We ran r2SCAN on NH4LiBeF4 (Pna2_1) (remark: signs depend on the cell's orientation) and found that its purely electronic Pockels coefficient r42 is -0.01 pm/V, its purely electronic Pockels coefficient r23 is -0.01 pm/V, its purely electronic Pockels coefficient r13 is -0.08 pm/V, its purely electronic Pockels coefficient r33 is -0.10 pm/V and its purely electronic Pockels coefficient r51 is -0.08 pm/V. When Sb2TeS2 (R3m) is calculated with r²SCAN and r²SCAN+rVV10 (remark: signs depend on the cell's orientation), the purely electronic Pockels coefficient r51 is -3.67 pm/V, the purely electronic Pockels coefficient r22 is -5.22 pm/V, the purely electronic Pockels coefficient r33 is -2.91 pm/V and the purely electronic Pockels coefficient r13 is -1.90 pm/V. We ran r²SCAN and r²SCAN+rVV10 on silver tantalum sulfide (Ag3TaS4) (P-43m) (remark: signs depend on the cell's orientation) and found that its purely electronic Pockels coefficient r41 is 0.55 pm/V. When TiAg2TeO6 (R3) is calculated with r2SCAN (remark: signs depend on the cell's orientation), the purely electronic Pockels coefficient r22 is -0.30 pm/V, the purely electronic Pockels coefficient r33 is 1.20 pm/V, the purely electronic Pockels coefficient r51 is 0.66 pm/V, the purely electronic Pockels coefficient r11 is 0.38 pm/V, the purely electronic Pockels coefficient r41 is 0.00 pm/V and the purely electronic Pockels coefficient r13 is 0.59 pm/V. We ran r2SCAN on Rb2Bi2Se3O9F2 (Cm) (remark: signs depend on the cell's orientation) and found that its purely electronic Pockels coefficient r62 is -0.66 pm/V, its purely electronic Pockels coefficient r42 is 0.46 pm/V, its purely electronic Pockels coefficient r23 is 0.42 pm/V, its purely electronic Pockels coefficient r21 is -0.57 pm/V, its purely electronic Pockels coefficient r53 is -0.51 pm/V and its purely electronic Pockels coefficient r31 is -0.54 pm/V.